crystal; symmetry; case; functional; remark; result
rhombohedral tin diselenide; R-3m; pressurized to 3 GPa; r2SCAN+rVV10; -; frequency of the lowest Γ-point optical mode (negative values denote imaginary frequencies) 113.2 1/cm
tetragonal CoGaAlO4; P4122; -; r2SCAN+U; -; "ω_max 750 1/cm; mean phonon frequency 411 1/cm; Θ_D from the first moment of the phonon DOS 788 K; maximum phonon gap 0 1/cm; zero-point energy correction 76.4 meV atom⁻¹; specific heat at constant volume at 298 K 0.569 kJ/(kg K)"
Mo2Co3Si; P63/mmc; -; r2SCAN + SOC; -; magnetization due to electron spin 0.11 T
orthorhombic Cu2SiSeS2; Imm2; -; r2SCAN; -; "one-dimensional rms displacement of Cu atoms at 0 K 0.053 Å; one-dimensional rms displacement of Si atoms at 0 K 0.049 Å; one-dimensional rms displacement of Se atoms at 0 K 0.041 Å; one-dimensional rms displacement of S atoms at 0 K 0.049 Å"
La2TiO5 (001)/NdAlO3 (10-14) stack; -; -; r2SCAN+rVV10; -; "shortest interatomic distance across the interface 1.92 Å; interface dipole potential -1.50 eV"
trigonal Sn6SiC; P3m1; -; PET-OMAD-S (machine-learned potential); -; frequency of the lowest Γ-point optical mode (negative values denote imaginary frequencies) 18.96 1/cm
monoclinic BeSiAsP; Cc; -; r2SCAN; -; "powder SHG coefficient 19.7 pm/V; largest second-harmonic generation d coefficient for all-parallel polarisations 31.0 pm/V; Miller's delta 0.036 pm/V"
orthorhombic Ge3S2Se; Cmcm; -; PET-OMAD-S (machine-learned potential); -; frequency of the lowest Γ-point optical mode (negative values denote imaginary frequencies) -100.7 1/cm
Sc2Zn2Sn; P4/mbm; -; r2SCAN; -; "imaginary part of the dielectric constant due to interband transitions at 3 eV 13; imaginary part of the dielectric constant due to interband transitions at 5 eV 10"
Pd0.033B0.967N; P63/mmc; random solid solution; r2SCAN+rVV10; The cell didn't keep the structure that is given, since its atoms moved up to 1.3 Å from their sites, the atoms of one kind of site moved 0.32 Å together and it was strained by 11%, so its values are those of a distorted form; ΔE_f -1.27 eV/atom
orthorhombic NaYTiO4; Pbcm; -; r2SCAN; -; "11 component of the elastic stiffness tensor in Voigt notation 153 GPa; 12 component of the elastic stiffness tensor in Voigt notation 101 GPa; 13 component of the elastic stiffness tensor in Voigt notation 91.5 GPa; 22 component of the elastic stiffness tensor in Voigt notation 205 GPa; 23 component of the elastic stiffness tensor in Voigt notation 57.8 GPa; 33 component of the elastic stiffness tensor in Voigt notation 207 GPa"
monoclinic Fr2ZrW3O12; C2; Va_W, Wyck. 2b, frac. coords. 0 0.48 0.5; HSE06; further charges may be stable; "charge-state transition level (2+/+) referenced to the VBM 0.56 eV; charge-state transition level (2+/+) under the CBM 3.83 eV; charge-state transition level (+/0) referenced to the VBM 1.95 eV; charge-state transition level (+/0) under the CBM 2.43 eV; charge-state transition level (0/-) referenced to the VBM 2.20 eV; charge-state transition level (0/-) under the CBM 2.19 eV"